* WMo3Se2S6 (space group P-6m2): r2SCAN+rVV10 and r2SCAN elastic stiffness C11 226 GPa, elastic stiffness C12 56.2 GPa, elastic stiffness C13 10.5 GPa, elastic stiffness C33 48.7 GPa, elastic stiffness C44 15.7 GPa
* InSnSb (space group F-43m), on the lattice of InSnBi: PBEsol electronic DOS in a window of about ±0.2 eV centered on the Fermi energy 0.411 states/eV per atom, Fermi velocity averaged over the Fermi surface 6.341 10⁵ m/s
* Mg14InBi (space group No. 187): r2SCAN mean Mg Bader volume 13.9 Å^3, mean In Bader volume 54.1 Å^3, mean Bi Bader volume 52.5 Å^3
* B-type Sc2O3 (space group C2/m), Pb substituting for Sc (site 3 of 3), 1 in 12: r2SCAN total spin moment ms of the cell 0.957 Bohr magnetons, largest local magnetic moment (spin contribution) 0.191 Bohr magnetons